Computed values

WMo2O8 (C2/m) by r²SCAN+U+rVV10 shifted to the HSE06 gap → refractive index at 589 nm for light polarized along b 0.68, refractive index na at 589 nm 1.32, refractive index n for 589 nm light polarised normal to (001) 1.97
Mg3Nb2O8 (Cmce), (110) surface, ending in O over half a plane of O and MgNbO by r2SCAN meta-GGA → filled surface-state position with respect to the VB maximum 0.89 eV, average surface stress (fxx + fyy)/2 (positive in tension) 0.0 N/m
BiGaSe (P3m1) by r²SCAN+rVV10 → electric field gradient (EFG) Vzz at bismuth nuclei -50.2 ×10²¹ V/m², asymmetry parameter of the electric field gradient at Bi 0.00, modulus of the bismuth nuclear quadrupole coupling e²Qq/h 512 MHz, max. NQR freq. (Bi) 85.3 MHz, electric field gradient (EFG) Vzz at gallium nuclei -6.63 ×10²¹ V/m², asymmetry parameter of the electric field gradient at Ga 0.00
Hf2Mn7 (C2/m) by r2SCAN meta-GGA → average Bader charge of Hf 1.29 e, average Bader charge of Mn -0.37 e
beta-ZnP2O6 by r²SCAN+SOC → SOC-induced valence-band spin splitting 3 meV, conduction band spin-splitting energy 0.00 meV
SrS3O10 (P21/c) by r2SCAN meta-GGA → elastic constant C46 1.7 GPa
BiSbSe2Te (R-3m) by r²SCAN+D3(BJ) → atomic volume 29.8 Å^3/atom
TaAl3 (Fm-3m) by DFT (PBEsol) → ΔEf 0.23 eV/atom; vs measured: TaAl3 (I4/mmm): formation enthalpy -95.3 kJ/mol (298 K, Knudsen effusion mass spectrometry)
FeVO3 (R32) by r²SCAN+U (remark: the magnetic order is undecided) → total magnetic moment per atom 0.60 Bohr magnetons per atom; vs measured: FeVO3 (phase not stated): saturation moment per atom 0.03 μB (4.2 K, at 11 kG, weak net moment, vibrating coil magnetometer)
Er3CuSnS7 (P63) by r2SCAN meta-GGA (remark: 4f levels left out) → ΔE_hull 31 meV per atom, mass density 6.02 g/cm^3, formation enthalpy with spin-orbit coupling -1.639 eV/atom
B20 MnSi (201) surface (P213) by r2SCAN meta-GGA → E_surf 1.85 J/m2
ordered HgSe0.8S0.2 (01-12) surface (R3m), outermost layer half a layer of Hg, subsurface Se, Hg, Se, Hg, Se, Hg and S by r²SCAN+rVV10 → work function Φ 5.53 eV
ordered AlTe0.5Se0.5, 2D form by r2SCAN meta-GGA → mean nearest-neighbour distance 2.553 Å, out-of-plane distance between the outermost atoms 4.967 Å, unit-cell edge length a 3.929 Å, Al-site bond length averaged over the 4 nearest neighbours 2.569 Å
Sr2RhGa (11-20) surface (R3m), 4.3 Å thick film by r²SCAN+D3(BJ) (remark: doubtful) → N(E) within ~0.2 eV of EF 0.656 states/eV per atom
CdI (P-3m1) by r²SCAN+rVV10 shifted to the HSE06 gap → calculated absorption onset energy minus bandgap 0.08 eV, lowest photon energy with direct absorption coefficient α_dir ≥ 10 μm⁻¹ 3.37 eV, α at 589 nm (direct transitions only) 0.00 per μm, maximum theoretical PV efficiency for a 0.5-micrometer-thick absorber (direct absorption only) 9.3 %
ordered Cd0.6Hg0.4Se0.4Te0.6 (010) surface (Cm), 6.7 Å thick film by HSEsol → surface EA 3.98 eV